Calculated properties

BEEF-vdW predicts that rhombohedral Sc2MnZrO6 [R3, no. 146] (remark: another spin order may be lower) has a M_tot of 5.0 μB per formula unit.

LDA+U gives orthorhombic WVO4 [Cmmm, no. 65] a M_tot of 2.15 μB per formula unit.